formula & space group & theory & lowest zone-center optical phonon frequency (negative if imaginary) [1/cm] \\
\hline
Li$_2$O & Fm$\bar{3}$m & rigid-ion Morse (force field) & 487.4 \\